DFT results

SiSeSF5 (Cm, no. 8) / r2SCAN+D3(BJ) / unit cell volume (Z = 2): 239.6 Å³
IrCu3 (R-3m, no. 166) / DFT (PBE) / unit cell volume (hexagonal axes): 154.5 Å³ / number of formula units Z: 3 / volume per atom: 12.87 Å³
BaLa2In2S7 (Pbam, no. 55) / r2SCAN meta-GGA / unit cell volume: 600.0 Å³ / number of atoms in the cell: 24
SnGeSb2Te5 (Cm, no. 8) / PET-OMat-S (machine-learned potential) / unit cell volume: 605.7 Å³ / number of atoms in the cell: 18
Au2Ge (I4_1/amd, no. 141) / SevenNet-l3i5 (machine-learned potential) (remark: doubtful) / unit cell volume: 241.5 Å³ / number of atoms in the cell: 12 / volume per atom: 20.13 Å³
InSe (C2/m, no. 12) / rVV10 (remark: doubtful: it relaxed to a cell whose proportions differ from the given one's by over 8%) / unit cell volume (8 atoms): 223.6 Å³
SrLuAuS3 (Cmcm, no. 63) / HSE06 hybrid DFT / unit cell volume: 537.1 Å³ / number of formula units Z: 4
RaP3 (C2/m) / r2SCAN+rVV10 / unit cell volume: 416.6 Å³ / number of formula units Z: 4
Li5ClBr4 (I4/mmm, no. 139) / DFT (PBE) / unit cell volume: 403.9 Å³ / number of formula units Z: 2
Sr2SiO4 (Fd-3m, no. 227) / r2SCAN meta-GGA / unit cell volume: 782.3 Å³ / number of atoms in the cell: 56
CoSn2 (I4/mcm, no. 140) / PET-OMat-S (machine-learned potential) / unit cell volume (Z = 4): 223.1 Å³
Ru3Ni2Al5 (P2/m, no. 10) / BEEF-vdW / unit cell volume: 130.9 Å³ / number of formula units Z: 1